First-principles data

Calculations on In3AlGaBAs6 [Cm] with DFT-PBEsol yield a volume of the conventional unit cell of 563.9 Å³ and a number of atoms in the cell of 24.
Calculations on MnB4 (manganese tetraboride) [Pnnm] with DFT-r2SCAN yield a volume of the unit cell (10 atoms) of 72.00 Å³.